DFT results

Compound & Symmetry & Case & Functional & Remark & Result \\
\hline
Ba₂PbTe₃ & Immm & - & r2SCAN+rVV10 shifted to the HSE06 gap & - & calculated blueshift of the absorption onset from the bandgap 0.00 eV; photon energy hν at the 10 per micron onset of direct absorption 2.23 eV; direct contribution to the absorption coefficient at 589 nm 0.00 per μm; limiting efficiency of a 0.5-micrometre-thick solar cell based on the direct absorption spectrum 18.4 % \\
AgCo2F12 & P-1 & - & r2SCAN+U+rVV10 & - & formation energy from the elements -1.39 eV per atom \\
SrLa₂AlO & P4/mmm & - & GGA-PBEsol & - & intrinsic resistivity at 300 K 32.5 uOhm cm \\
Sc₂RhAu & P4/mmm & - & r²SCAN & - & free-carrier plasma energy without interband screening 6.28 eV; lowest principal unscreened plasma frequency 5.41 eV; lowest plasmon frequency 12.01 eV; plasmonic quality factor −ε1/ε2 at 633 nm 0.37; opaque-surface solar absorptance α_sol 39 %; T_vis of a 10 nm film 50 % \\
Y₃Pd₂AgIn₃ & P6̄2m & - & r²SCAN & - & interband imaginary permittivity ε″ at 3 eV 13; interband imaginary permittivity ε″ at 5 eV 6.1 \\
GdIr₃Pt₂ & Cmmm & - & HSE & - & magnetization M 1.14 μB per atom \\
film of L21 Co₂FeAl(100) on PbFCl-type lanthanum fluorosulfide (001) & - & - & r2SCAN+rVV10 & - & closest atomic contact across the interface 2.32 Å; dipole potential step across the interface -0.376 eV \\
B19 VPt & Pmma & -1.6% uniaxial strain along [010] & r²SCAN & - & longest center-to-vertex distance in the Pt coordination polyhedron 2.790 Å; average transverse strain 0.344 % \\
SrY2Si3O10 & P-1 & Zr on Y's site, site 2i at 0.34 0.24 0.69, in the growth that favours it most & r2SCAN with HSE06 band edges & - & ΔEf(q = +1) with the Fermi energy at the VBM -3.93 eV; ΔEf(q = 0) with the Fermi energy at the VBM 1.55 eV; ΔEf(q = -1) with the Fermi energy at the VBM 7.80 eV; ΔEf(q = -2) with the Fermi energy at the VBM 14.16 eV; ΔEf(q = -3) with the Fermi energy at the VBM 21.14 eV \\
trirutile-type Bi₂MgO₆ & - & Cl at the O position (Cl_O), site 4f at 0.3 0.3 0, in equilibrium with the phases into which the crystal would decompose & r2SCAN with HSE06 band edges & further charges may be stable & defect formation energy at mid-gap 1.79 eV \\
MgRh₆Ge₃P & P6̄m2 & - & r²SCAN & - & modulus of elasticity in shear 74.3 GPa; Young's modulus 198 GPa; Poisson ratio 0.33; density 9.15 g/cm³; bulk modulus −V(∂P/∂V) 199 GPa; universal anisotropy index A^U 0.29 \\
TiNbAl4 & F-43m & - & r²SCAN & - & formation energy from the elements -0.38 eV per atom \\